Calculated properties

Q: What does DFT (LDA) give for cubic CaCu$_3$Te$_4$ (space group P$\bar{4}$3m)?
A: The V/N is 23.7 A^3/atom.

Q: What does r²SCAN+U give for cubic ReNiBa$_2$O$_6$ (space group Fm$\bar{3}$m)?
A: The V/N is 13.1 A^3/atom.